Calculated properties

crystal	space group	case	method	result
Cu3FeRa2As4	P42/mcm, No. 132	-	r2SCAN meta-GGA	D_calc 7.47 g/cm^3; energy relative to competing phases -24 meV per atom; cohesive energy (E_coh) 3.66 eV per atom; electronic density of states at the Fermi level N(EF) 0.35 per eV per atom
NiCaRb2Cl6	R-3m, No. 166	-	r²SCAN+U+rVV10	convex hull distance ΔE_hull 33 meV per atom; D_calc 3.00 g/cm^3
IrYbGe3	I4mm, No. 107	-	r2SCAN meta-GGA	imaginary part of the dielectric constant due to interband transitions at 3 eV 15; imaginary part of the dielectric constant due to interband transitions at 5 eV 9.4
AlLa3S6	Cmc21, No. 36	-	r²SCAN+rVV10	formation energy per atom -2.2 eV per atom
HgH2F3	P21/m, No. 11	-	r²SCAN+rVV10	450 nm reflectance 28 %; 550 nm reflectance 36 %; 633 nm reflectance 37 %; 650 nm reflectance 37 %
Al7P6As	Imm2	Mg substituting for Al (site 1 of 4), 1 in 14	r2SCAN meta-GGA	substitution energy E_sub 1.4 eV
Li2Si2O5	Ccc2, No. 37	temperature: 300 K	r2SCAN meta-GGA	phonon thermal conductivity along the a axis 8.4 W m-1 K-1; lattice thermal conductivity κl in the b direction 6.6 W m-1 K-1; κph ∥ c 11 W m-1 K-1
InLiSe2	R-3m, No. 166	-	r²SCAN+rVV10	formation energy per atom -1.0 eV per atom